## monolayer SiH stacked on monolayer WSTe
r²SCAN+rVV10 with HSE06 band edges results
remark: this method failed a lab check: barrier for holes
valence band discontinuity ΔEv (positive if higher in WSTe): 0.944 eV

## monolayer SiH stacked on monolayer WS₂
r²SCAN+rVV10 with HSE06 band edges results
remark: this method failed a lab check: barrier for holes
valence band discontinuity ΔEv (positive if higher in WS₂): -0.307 eV

## monolayer PbBi₂Te₄ stacked on monolayer HfS₂
r²SCAN+rVV10 with HSE06 band edges results
remark: this method failed a lab check: barrier for holes
valence band discontinuity ΔEv (positive if higher in HfS₂): -1.234 eV